DFT results

Formula; Symmetry; Method; Field gradient Vzz (Pd) [×10²¹ V/m²]; Field gradient's asymmetry (Pd); Quadrupole coupling size (Pd) [MHz]; Highest NQR line (Pd) [MHz]; Field gradient Vzz (Cu) [×10²¹ V/m²]; Field gradient's asymmetry (Cu)
Zn4Cu4Pd; I4/mmm; DFT-r2SCAN; 3.62; 0.00; 57.8; 17.3; -1.94; 0.55